V2MoTe6 in C2/m; r2SCAN+D3(BJ); cell volume V (Z = 2): 450.8 Å³; volume per atom: 25.05 Å³
monoclinic Au1 Ge6 Tb2 in No. 8; r2SCAN; conventional cell volume: 373.1 Å³; number of formula units Z: 2
monoclinic Pb1 Ru1 Si1 Y1 in No. 11; r2SCAN; cell volume: 167.3 Å³; number of atoms in the cell: 8; volume per atom: 20.91 Å³
hexagonal Eu2 I1 Ni1 Rh1 in No. 187; r2SCAN+rVV10; cell volume V: 129.1 Å³; number of formula units Z: 1
hexagonal Al3 Cu3 Ni2 in No. 189; MACE-MPA-0 (machine-learned potential); volume of the conventional unit cell: 101.0 Å³; number of formula units Z: 1
monoclinic H1 S2 Tb1 in No. 11; r2SCAN; conventional cell volume: 154.6 Å³; number of atoms in the cell: 8
wurtzite cadmium selenide; HSE06; cell volume V: 116.0 Å³; number of atoms in the cell: 4; volume per atom: 29.01 Å³
HfTi3C2N2 in I4/mmm; mBEEF; conventional cell volume: 165.2 Å³; number of formula units Z: 2
monoclinic Al3 In1 O6 in No. 11; r2SCAN; conventional cell volume: 210.6 Å³; number of formula units Z: 2
tetragonal Al3 Ni4 Pt1 in No. 123; PBEsol; unit cell volume: 95.85 Å³; number of formula units Z: 1
Sc3ZrTiN5 in I4mm; PBEsol; unit cell volume: 217.4 Å³; number of atoms in the cell: 20
orthorhombic Pb1 Sc2 Te4 in No. 62; HSE06; volume of the conventional unit cell: 859.9 Å³; number of formula units Z: 4
rhombohedral Mg1 Se2 Zn1 in No. 160; optPBE-vdW; unit cell volume (hexagonal axes): 305.4 Å³; number of formula units Z: 3
tetragonal Cu1 Ni1 Si2 Zr1 in No. 119; AM05; cell volume: 136.8 Å³; number of atoms in the cell: 10
tetragonal Ru1 Te1 Zr1 in No. 129; r2SCAN; cell volume (6 atoms): 140.8 Å³
orthorhombic SbNi3; PBEsol; cell volume V (Z = 2): 99.31 Å³
VSnS4 in C2/m; PBE+D3(BJ); conventional cell volume: 234.1 Å³; number of formula units Z: 2
Cs2MgTiSe4 in Fddd; PBE; volume of the unit cell (64 atoms): 2416 Å³
tetragonal Br2 Cs1 Ge1 I1 in No. 123; r2SCAN+rVV10; cell volume V (5 atoms): 178.1 Å³; volume per atom: 35.62 Å³
orthorhombic Nb2 O8 Sn1 Zr1 in No. 25; SevenNet-0 (machine-learned potential); cell volume V (Z = 1): 143.4 Å³
tetragonal Ge2 Nb1 O8 Sc1 in No. 119; LDA; unit cell volume: 268.2 Å³; number of atoms in the cell: 24; volume per atom: 11.17 Å³
tetragonal Hg1 Mg1 P4 Sn2 in No. 82; r2SCAN; volume of the unit cell: 402.7 Å³; number of formula units Z: 2
SrHgIn3 in I4mm; r2SCAN+rVV10; cell volume V (10 atoms): 273.2 Å³
monoclinic Co2 Ni2 Pt5 Ru1 in No. 10; HSE06 (remark: doubtful); cell volume V: 141.0 Å³; number of formula units Z: 1; volume per atom: 14.10 Å³